Calculated properties

With PET-OMAD-S (machine-learned potential), we obtain for K2GeAs2 [Ibam] a unit cell volume (Z = 4) of 605.4 Å³ and a volume per atom of 30.27 Å³.

Calculations on LiPd2Pb [Fm-3m] with DFT (r2SCAN) yield a unit cell volume of 266.1 Å³ and a number of formula units Z of 4.

Calculations on V₅Ru₆Rh [No. 71] with DFT (r2SCAN) yield a unit cell volume (24 atoms) of 323.3 Å³ and a volume per atom of 13.47 Å³.

Calculations on Na [No. 194] with DFT (PBEsol) yield a unit cell volume of 72.80 Å³ and a number of atoms in the cell of 2.

With rev-vdW-DF2, we obtain for pyrite-type PtP₂ a volume of the conventional unit cell (Z = 4) of 190.3 Å³.

With DFT (r2SCAN), we obtain for Al₂Si₂O₇ [No. 43] a volume of the conventional unit cell of 909.0 Å³ and a number of formula units Z of 8.

Calculations on Rh [Fm-3m] with DFT (r2SCAN) yield a unit-cell volume (4 atoms) of 54.88 Å³ and a volume per atom of 13.72 Å³.

With DFT (PBEsol), we obtain for LiAlSiGeO6 [P2] a volume of the unit cell (10 atoms) of 139.9 Å³.

With r²SCAN+U, we obtain for ScIn₂VO₆ [No. 146] a volume of the unit cell (hexagonal axes) of 354.0 Å³, a number of atoms in the cell of 30 and a volume per atom of 11.80 Å³.

With DFT (r2SCAN), we obtain for EuBiS₂F [No. 129] a unit cell volume (10 atoms) of 220.6 Å³.

Calculations on InGaSe₂ [No. 186] with PBE+D3(BJ) yield a volume of the conventional unit cell of 214.7 Å³ and a number of formula units Z of 2.

Calculations on BaCdSn [No. 63] with MACE-MPA-0 (machine-learned potential) yield a unit cell volume of 419.1 Å³, a number of formula units Z of 4 and a volume per atom of 34.93 Å³.

Calculations on SrSnNbN3 [P21/m] with DFT (r2SCAN) yield a volume of the unit cell of 196.7 Å³ and a number of atoms in the cell of 12.

Calculations on Li₂BaSi [No. 59] with DFT (r2SCAN) yield a volume of the conventional unit cell (Z = 2) of 198.0 Å³.

With r²SCAN+rVV10, we obtain for In16Ge15OsTe48 [P31m] a volume of the unit cell (Z = 1) of 2545 Å³.

Calculations on HfNb3 [Fm-3m] with OFR2 yield a unit-cell volume (Z = 4) of 295.8 Å³ and a volume per atom of 18.48 Å³.

Calculations on NbGaSb [No. 129] with r²SCAN+rVV10 yield a cell volume V (Z = 2) of 114.6 Å³.

With r²SCAN+rVV10, we obtain for In₂Ga₃AlAs₆ [No. 31] a unit-cell volume (Z = 2) of 582.7 Å³.

With DFT (r2SCAN), we obtain for WMo₆Cr [No. 123] a unit cell volume of 122.0 Å³, a number of formula units Z of 1 and a volume per atom of 15.25 Å³.

With DFT (r2SCAN), we obtain for ferroelectric LiTaO3 [R3c] a cell volume V (hexagonal axes, Z = 6) of 315.8 Å³.

Calculations on (CO2)3(Cl2) [R-3c] with DFT (r2SCAN) yield a unit cell volume (hexagonal axes, 66 atoms) of 1311 Å³.

Calculations on Cr₂FeIr [No. 71] with DFT (r2SCAN) yield a cell volume of 106.4 Å³, a number of atoms in the cell of 8 and a volume per atom of 13.30 Å³.

Calculations on NbAu [No. 62] with DFT (r2SCAN) yield a unit cell volume (16 atoms) of 283.5 Å³ and a volume per atom of 17.72 Å³.

Calculations on BaLa₅Ir₃ [No. 62] with DFT (r2SCAN) yield a conventional cell volume (Z = 4) of 1275 Å³ and a volume per atom of 35.41 Å³.

Calculations on YAuGa [P63/mmc] with BEEF-vdW yield a cell volume (Z = 2) of 128.0 Å³.

Calculations on Ti₄CoGe₇ [No. 119] with DFT (PBE) yield a unit cell volume of 378.5 Å³ and a number of formula units Z of 2.

Calculations on ordered HfI₀.₅Cl₀.₅Br₂ [No. 6] with rVV10 yield a unit cell volume (8 atoms) of 248.2 Å³.

With SevenNet-0 (machine-learned potential), we obtain for ZnPt2In [Pmm2] a unit cell volume (4 atoms) of 66.25 Å³.

Calculations on ordered Sc₀.₅Ga₀.₅N [No. 227] with PET-OMAD-S (machine-learned potential) yield a conventional cell volume of 658.6 Å³ and a number of atoms in the cell of 64.

With r²SCAN+rVV10, we obtain for 1T-NiTe₂ [No. 164] a volume of the unit cell of 67.86 Å³ and a number of formula units Z of 1.

With r²SCAN+rVV10, we obtain for YCuNiS₄ [No. 2] a unit cell volume of 1076 Å³, a number of atoms in the cell of 56 and a volume per atom of 19.21 Å³.

Calculations on La14MgSn [P4/mmm] with DFT (r2SCAN) yield a unit cell volume (16 atoms) of 565.9 Å³ and a volume per atom of 35.37 Å³.